{"formula": "Sc2RhGa", "sg": "P4/mmm", "xc": "r2SCAN", "Ga 4p orbital occupancy per atom": 2.6, "mean energy of the filled gallium 4p states measured from the Fermi level [eV]": -2.55}
{"formula": "CdInPSe", "sg": "R3m", "xc": "AFQMC", "cohesive energy [eV atom⁻¹]": 2.994}
{"formula": "Sc8GaS4", "sg": "I4/m", "xc": "r2SCAN", "cell volume per atom [Å^3/atom]": 20.1}
{"formula": "MgZnGa", "sg": "F-43m", "xc": "r2SCAN", "a [angstrom]": 6.083, "ρ [g/cc]": 4.705, "mean distance to the closest neighbouring atom [angstrom]": 2.634}
{"formula": "CaMg9Ag2", "sg": "I41/amd", "xc": "r2SCAN", "interband contribution to ε2 at 0.5 eV": 119, "interband contribution to ε2 at 0.75 eV": 77, "interband contribution to ε2 at 1 eV": 54, "interband contribution to ε2 at 1.25 eV": 38, "interband contribution to ε2 at 1.5 eV": 26, "interband contribution to ε2 at 2 eV": 13}
{"formula": "SiTe", "sg": "C2", "xc": "r2SCAN+rVV10 shifted to the HSE06 gap", "index of refraction for b-polarized light (589 nm)": 1.63, "refractive index (589 nm, 37° from c)": 3.34, "principal refractive index at 589 nm (17° from a)": 3.44}
{"formula": "CaCoSn2", "sg": "Cmcm", "xc": "r2SCAN", "Ca-3d N(EF) per eV per Ca atom": 0.22, "Co-3d N(EF) per eV per Co atom": 0.75, "Sn-5s N(EF) per eV per Sn atom": 0.023, "Sn-5p N(EF) per eV per Sn atom": 0.24}
{"formula": "YCo2Ga5", "sg": "Immm", "xc": "r2SCAN", "average imaginary part of the interband relative permittivity (800–2500 nm)": 33}
{"formula": "Ta16CuGa7C4", "sg": "R3m", "xc": "r2SCAN", "ΔHf [eV atom⁻¹]": -0.44}
{"formula": "BaPt2In2", "sg": "I4/mmm", "xc": "r2SCAN", "ρ [g/cc]": 9.95}
{"formula": "LiPa2O5", "sg": "C2/c", "xc": "r2SCAN", "magnetic moment [μB per atom]": 0.12}
{"formula": "anatase (titanium dioxide)", "case": "uniaxial strain ∥ [110]: +1.5%, transverse dimensions constant", "expt.": "unstrained TiO2 (anatase, I41/amd): smallest direct gap = 3.5 eV", "xc": "LDA", "calculated smallest direct gap [eV]": 2.287}
{"formula": "C4H10N10O8P2Zn3", "sg": "C2/c", "xc": "r2SCAN+rVV10 shifted to the HSE06 gap", "refractive index n (λ → ∞)": 1.69, "clamped-ion dielectric permittivity ε(∞)": 2.85, "n at 589 nm": 1.71, "optical anisotropy Δn in the long-wavelength limit": 0.104, "birefringence at a wavelength of 589 nm": 0.111, "Vd": 48}
{"formula": "Pd5PtAg6", "sg": "Immm", "xc": "r2SCAN", "Pd-4d N(EF) per eV per Pd atom": 0.39, "Pt-5d N(EF) per eV per Pt atom": 0.52, "Ag-4d N(EF) per eV per Ag atom": 0.060}
{"formula": "Mg2Ag2Ga", "sg": "C2/m", "xc": "r2SCAN", "average Bader charge of Mg [e]": 1.52, "average Bader charge of Ag [e]": -1.11, "average Bader charge of Ga [e]": -0.82}
{"formula": "Tm15S22", "sg": "C2/m", "xc": "r2SCAN", "interband contribution to ε2 at 0.5 eV": 1.9, "interband contribution to ε2 at 0.75 eV": 2.2, "interband contribution to ε2 at 1 eV": 0.80, "interband contribution to ε2 at 1.25 eV": 0.58, "interband contribution to ε2 at 1.5 eV": 0.64, "interband contribution to ε2 at 2 eV": 0.17}
{"formula": "Ca2AgIn", "sg": "Fm-3m", "xc": "r2SCAN", "first-neighbor distance r(Ca–Ag) [angstrom]": 3.26, "first-neighbor distance r(Ca–In) [angstrom]": 3.26}
{"formula": "Cs2NaNdF6", "sg": "Fm-3m", "xc": "r2SCAN shifted to the HSE06 gap", "remark": "4f levels left out", "refractive index n (λ → ∞)": 1.50, "clamped-ion dielectric permittivity ε(∞)": 2.26, "n at 589 nm": 1.51, "Vd": 83, "photon energy hν at the 1 per micron onset of direct absorption [eV]": 9.00, "calculated absorption onset relative to the band gap [eV]": 0.03}
{"formula": "Zr3Mn", "sg": "Cmcm", "xc": "r2SCAN", "Zr-4d N(EF) per eV per Zr atom": 1.06, "Mn-3d N(EF) per eV per Mn atom": 0.54}
{"formula": "Ca5Ta4O15", "sg": "P-3c1", "case": "temperature: 600 K", "xc": "r2SCAN", "wavenumber below which modes carry 50% of the heat in a polycrystal with 100 nm grains [1/cm]": 57, "wavenumber below which modes carry 90% of the heat in a polycrystal with 100 nm grains [1/cm]": 274}
{"formula": "CsAgCdTe2", "sg": "I-4m2", "case": "Bi substituting for Te (BiTe), doped with 25% bismuth", "xc": "SCAN", "calculated widest gap in the density of states around EF [eV]": 0.810, "calculated energy separation between the highest filled and lowest empty states [eV]": 0.000}
{"formula": "BaSr2WO6", "sg": "P21/c", "xc": "r2SCAN", "E_hull [meV per atom]": 77, "cohesive energy [eV atom⁻¹]": 5.98, "ρ [g/cc]": 6.27, "spin-orbit-corrected formation energy per atom [eV atom⁻¹]": -2.912}
{"formula": "La3Al2Ge2", "sg": "Immm", "xc": "r2SCAN", "ρλ product along the least favorable axis [×10⁻¹⁶ Ω m²]": 204}
{"formula": "NbTeBr3", "sg": "P2/c", "case": "neutral Te-site vacancy (VTe), 40-atom simulation cell, with respect to the elemental phases", "xc": "r2SCAN+D3(BJ)-ATM", "remark": "doubtful: it includes the strain energy of another functional's geometry", "ΔEf [eV]": 0.73}
{"formula": "SrPtIrO6", "sg": "P312", "xc": "HSE06", "calculated VBM–CBM gap [eV]": 1.41}
{"formula": "K2TlAsF6", "sg": "P1", "xc": "r2SCAN", "E_hull [meV per atom]": 63, "cohesive energy [eV atom⁻¹]": 3.66, "ρ [g/cc]": 4.11, "spin-orbit-corrected formation energy per atom [eV atom⁻¹]": -2.452}
{"formula": "melt-quenched amorphous ZrTiOx (Zr:Ti = 60:40)", "xc": "r2SCAN+rVV10", "remark": "a learned potential made the glass", "isochoric specific heat capacity from harmonic phonons at 100 K [J/(g K)]": 0.192, "isochoric specific heat capacity from harmonic phonons at 150 K [J/(g K)]": 0.310, "isochoric specific heat capacity from harmonic phonons at 200 K [J/(g K)]": 0.404, "isochoric specific heat capacity from harmonic phonons at 250 K [J/(g K)]": 0.474, "isochoric specific heat capacity from harmonic phonons at 300 K [J/(g K)]": 0.525, "isochoric specific heat capacity from harmonic phonons at 400 K [J/(g K)]": 0.590}
{"formula": "melt-quenched amorphous Si0.292C0.708:H (28 at.% H, ρ = 2.037 g/cm³)", "xc": "r2SCAN+rVV10", "remark": "a learned potential made the glass; the alloy has partly unmixed", "isochoric specific heat capacity from harmonic phonons at 500 K [J/(g K)]": 1.29, "isochoric specific heat capacity from harmonic phonons at 600 K [J/(g K)]": 1.41}
{"formula": "melt-quenched amorphous Ge0.72Si0.15Bi0.13Ox", "xc": "r2SCAN+rVV10", "remark": "a learned potential made the glass; the cells have voids; this method failed its lab check; its conductivities tend to be low", "kAF (T = 100 K) [W m-1 K-1]": 0.309, "kAF (T = 150 K) [W m-1 K-1]": 0.387, "kAF (T = 200 K) [W m-1 K-1]": 0.434, "kAF (T = 250 K) [W m-1 K-1]": 0.467, "kAF (T = 400 K) [W m-1 K-1]": 0.522, "kAF (T = 500 K) [W m-1 K-1]": 0.541}
{"formula": "Na2PdC2", "sg": "P-3m1", "xc": "r2SCAN", "√⟨u²⟩ per Cartesian component for Na at 298 K [angstrom]": 0.160, "√⟨u²⟩ per Cartesian component for Pd at 298 K [angstrom]": 0.127, "√⟨u²⟩ per Cartesian component for C at 298 K [angstrom]": 0.123}
{"formula": "RbBrCl4", "sg": "P-1", "xc": "r2SCAN+rVV10 shifted to the HSE06 gap", "photon energy hν at the 1 per micron onset of direct absorption [eV]": 3.21, "calculated absorption onset relative to the band gap [eV]": 0.15, "photon energy hν at the 10 per micron onset of direct absorption [eV]": 3.36, "589 nm absorption coefficient due to k-conserving transitions [per μm]": 0.00, "ideal PCE at 0.5 μm absorber thickness (direct transitions only) [%]": 2.9}
{"formula": "HfCuSi2", "sg": "P4/nmm", "xc": "the Boltzmann equation for a metal (on r2SCAN's electron-phonon coupling, with PBEsol's spin-orbit correction)", "electronic mean free path ℓ at T = 300 K from r²SCAN, with any spin–orbit coupling correction included [nm]": 8.1, "ρph(300 K) from r2SCAN with any SOC correction [μΩ-cm]": 20.76, "r2SCAN resistivity of a square wire of width 8 nm at 300 K, including any spin-orbit correction [μΩ-cm]": 35.0, "r2SCAN Drude scattering time τ of electrons at 300 K, including any SOC correction [fs]": 11.7, "ρ_max/ρ_min over crystal directions": 1.79, "intrinsic (phonon-limited) resistivity along the easy transport direction at 300 K [μΩ-cm]": 17.70}